First-principles data

Q: What does r2SCAN give for TiNiSi (space group F-43m)?
A: The unit-cell volume (12 atoms) is 170.2 Å³.

Task: estimate the PET-OMAD-S (machine-learned potential) result for monoclinic Zn6TeS2Se3 (space group C2, no. 5).
Answer: volume of the unit cell (Z = 2) 530.3 Å³

Q: What does r2SCAN give for SrCaPb6 (space group P4/mmm)?
A: The conventional cell volume (8 atoms) is 245.6 Å³.

Task: estimate the BEEF-vdW result for trigonal Ta3W2CN4 (space group P3m1, no. 156).
Answer: volume of the conventional unit cell 108.1 Å³ and number of formula units Z 1